Compound & Symmetry & Method & Result \\
\hline
Na2NiCuAs2 & P-6m2 & DFT-PBEsol & unit cell volume (6 atoms) 118.2 Å³ \\
rhombohedral GdNa2KBr6 & R3 & r²SCAN+rVV10 & conventional cell volume (hexagonal axes, Z = 3) 972.0 Å³; volume per atom 32.40 Å³ \\
orthorhombic MgSe2 & Pnnm & r²SCAN+rVV10 & unit cell volume 137.4 Å³; number of atoms in the cell 6 \\
orthorhombic Al8MoTi3 & Imm2 & EAM (force field) & unit-cell volume (24 atoms) 410.3 Å³; volume per atom 17.10 Å³ \\
Y3InO & Pm-3m & AM05 & volume of the unit cell (5 atoms) 105.4 Å³ \\
tetragonal niobium arsenide & I41md & PET-OMAD-S (machine-learned potential) & unit cell volume 137.6 Å³; number of atoms in the cell 8 \\
cubic barium titanate & Pm-3m & DFT-PBE & cell volume V (Z = 1) 65.30 Å³ \\
monoclinic Mn5Ba6O13 & C2 & DFT (r2SCAN) & volume of the unit cell (48 atoms) 754.1 Å³; volume per atom 15.71 Å³ \\